At the r2SCAN with HSE06 band edges level, a native tantalum interstitial (Ta(i)) in aluminum tantalate (AlTaO4) [Pbcn] (growth conditions giving the lowest defect formation energy) (remark: further charges may be stable) shows a formation energy at the VBM for charge state -1 of 8.44 eV. According to r2SCAN with HSE06 band edges, Cd on Cu's site in Cu2O [Pn-3m] (in the growth that favours it most) has a formation energy at the VBM for charge state +1 of 0.41 eV, a formation energy at the VBM for charge state 0 of 1.69 eV and a formation energy at the VBM for charge state -1 of 3.46 eV. According to r2SCAN with HSE06 band edges, interstitial N in GaAl3N4 [P-43m] (in the growth that favours it most) (remark: further charges may be stable) has a formation energy at the VBM for charge state +3 of 2.81 eV, a formation energy at the VBM for charge state +2 of 2.87 eV, a formation energy at the VBM for charge state +1 of 3.56 eV, a formation energy at the VBM for charge state 0 of 5.89 eV, a formation energy at the VBM for charge state -1 of 9.22 eV and a formation energy at the VBM for charge state -2 of 14.71 eV. According to r2SCAN with HSE06 band edges, lanthanum replacing strontium (La(Sr)) in Sr2ScSbO6 [P21/c] (growth conditions giving the lowest defect formation energy) has a formation energy at the VBM for charge state +1 of -3.12 eV and a formation energy at the VBM for charge state -1 of 6.47 eV.